Simulation summary

We ran r2SCAN on Al as a dilute alloying solute in tetragonal hafnium dihydride (remark: it replaces Hf; with a chemical potential of -0.38 eV for the replaced atom) and found that its solution energy E$_{sol}$ (elemental solute reference) is 3.18 eV. When InAlO3 (space group P63/mmc) is calculated with r2SCAN, the m$_{e}$* (∥ ab) is 0.30 m0 and the electron effective mass along the c axis is 0.31 m0. We ran r2SCAN on HfTiNb$_{14}$ (space group Cmmm) and found that its maximum ρλ over the transport axes is 8.61 ×10⁻¹⁶ Ω m². When europium aluminum borate (space group C2) is calculated with r2SCAN, the saturation magnetisation μ_0M_s is 0.38 T. When Lu$_{2}$WO$_{6}$(101)/Ba$_{2}$OTe(001) is calculated with r2SCAN+rVV10 with HSE06 band edges, the barrier height for holes going from Lu$_{2}$WO$_{6}$ to Ba$_{2}$OTe is -2.91 eV and the barrier height for electrons going from Ba$_{2}$OTe to Lu$_{2}$WO$_{6}$ is -0.583 eV. We ran HSE06+D3(BJ) on Zr3SnSe8 (space group R-3m) and found that its Γ-point frequency of the computational cell's topmost phonon branch is 272.0 cm^-1 and its energy of mixing ΔE$_{mix}$ (reference states: SnSe$_{2}$ and ZrSe$_{2}$, both in space group R-3m) is 46.89 meV atom⁻¹. When TiO$_{2}$(101) [P4$_{2}$/mnm]/InGaZnO$_{4}$(11-20) is calculated with r2SCAN+rVV10 with HSE06 band edges, the barrier height for holes going from TiO$_{2}$ to InGaZnO$_{4}$ is 0.62 eV and the barrier height for electrons going from InGaZnO$_{4}$ to TiO$_{2}$ is 1.00 eV. We ran r2SCAN on TaNbNi (space group Fddd) and found that its absolute value of the nuclear quadrupole coupling constant of niobium is 38.6 MHz, its highest zero-field quadrupole resonance frequency of the Nb nuclei is 6.13 MHz, its zz component of the Ni electric-field-gradient tensor in its principal axis system is 3.57 ×10²¹ V/m², its asymmetry parameter of the electric field gradient at Ni is 0.53, its absolute value of the nuclear quadrupole coupling constant of nickel is 14.0 MHz and its highest zero-field quadrupole resonance frequency of the Ni nuclei is 7.31 MHz. When Ag4AuRu3(SO4)8 (space group P-1) is calculated with HSE06, the largest atomic magnetic moment is 1.13 Bohr magnetons, the saturation magnetisation μ_0M_s is 0.05 T and the E(lowest non-FM order) − E(FM) is -2 meV per magnetic atom. When CrB(021) on top of WS$_{2}$(0001) is calculated with r2SCAN+rVV10 (remark: this method failed a lab check: work of separation), the ideal work of separation (W$_{sep}$) is 1.94 J/m2. When Na2CaP4O12 (space group P4/nbm) is calculated with r2SCAN, the bulk modulus is 69 GPa. We ran r2SCAN on V$_{3}$Ir$_{4}$Al$_{8}$ (space group Pm-3m) and found that its number of electrons in occupied 3d states per V atom is 4.1, its occupied V 3d band centre relative to E$_{F}$ is -1.42 eV, its number of electrons in occupied 5d states per Ir atom is 8.2, its occupied Ir 5d band centre relative to E$_{F}$ is -3.09 eV, its number of electrons in occupied 3p states per Al atom is 2.2 and its occupied Al 3p band centre relative to E$_{F}$ is -3.81 eV. When C$_{11}$H$_{14}$AuCl$_{4}$NOS (space group P-1) is calculated with HSE06, the calculated E$_{g}$ is 2.84 eV. We ran r2SCAN on In$_{7}$GeIrO$_{8}$ (space group F-43m) (at 600 K) and found that its third- to second-order force ratio F$_{3}$/F$_{2}$ in percent at classical thermal displacements is 23, its percentage of the inverse lifetime of heat-carrying phonons due to four-phonon collisions is 20 and its coherence contribution to lattice thermal conductivity in percent is 17. We ran PET-OMAD-S (machine-learned potential) on Cu$_{2}$TlAlS$_{4}$ (space group I-42m) (remark: without LO-TO splitting) and found that its highest optical phonon frequency at Γ is 444 cm^-1. When NaAsI4 (space group C2/c) is calculated with r2SCAN+rVV10, the absolute value of the nuclear quadrupole coupling constant of arsenic is 48.6 MHz and the highest zero-field quadrupole resonance frequency of the As nuclei is 25.7 MHz. When SrCoAgGe (space group P4/nmm) is calculated with r2SCAN (remark: The state that began with all its spins parallel has lost its moments, and lies 11 meV per spin above this order in r2SCAN, which is far less than parallel spins do in the model. So its spins don't follow the model, and none of these values can be relied on), the Curie–Weiss temperature is -552 K. When Ca$_{3}$CuAl$_{3}$Sn$_{2}$ (space group P-62m) is calculated with r2SCAN, the maximum ρλ over the transport axes is 34.6 ×10⁻¹⁶ Ω m². We ran WC on Ba$_{3}$Hf$_{2}$O$_{7}$ (space group I4/mmm) and found that its formation enthalpy is -3.50 eV per atom. When Zr$_{5}$Al$_{3}$C (space group P6$_{3}$/mcm) is calculated with r2SCAN, the ε$_{2}$^inter(3 eV) is 11 and the ε$_{2}$^inter(5 eV) is 7.6. When the (110) surface of double perovskite Ba$_{2}$ScNbO$_{6}$ (terminated by a half layer of O, with a half layer of O and Ba$_{2}$ScNbO$_{2}$ beneath, from the bulk band edges) is calculated with HSE06, the surface electron affinity is 2.89 eV. When Ca2GeSe3 (space group Immm) is calculated with r2SCAN+rVV10, the modulus of elasticity in shear is 36.3 GPa, the modulus of elasticity in tension is 89.7 GPa, the Poisson's ratio σ is 0.24, the density ρ is 4.36 g/cm3, the incompressibility K is 56.7 GPa and the A^U is 0.89. We ran r2SCAN+rVV10 on CaHPO$_{3}$·H$_{2}$O (space group P2$_{1}$/c) and found that its zz component of the Ca electric-field-gradient tensor in its principal axis system is -2.17 ×10²¹ V/m², its asymmetry parameter of the electric field gradient at Ca is 0.50, its absolute value of the nuclear quadrupole coupling constant of calcium is 2.14 MHz, its highest zero-field quadrupole resonance frequency of the Ca nuclei is 0.447 MHz, its zz component of the P electric-field-gradient tensor in its principal axis system is 1.73 ×10²¹ V/m² and its asymmetry parameter of the electric field gradient at P is 0.89. When FeGa4Al (space group I4/mcm) is calculated with r2SCAN, the cell volume per atom is 15.8 A^3/atom.